Computed values

Crystal, Space group, Functional, Result
AlCu2O7Sr2Y, No. 46, r2SCAN+U, unit cell volume 664.0 Å³; number of atoms in the cell 52
H6PtSr2, No. 64, GGA-PBEsol, volume of the conventional unit cell 415.1 Å³; number of atoms in the cell 36